Calculated properties

* AlCrSe3 (P-3m1, no. 164): r2SCAN+rVV10 fit to orders magnon bandwidth W from a fit to the energies of magnetic configurations 138 meV, Curie-Weiss temperature from energy mapping 534 K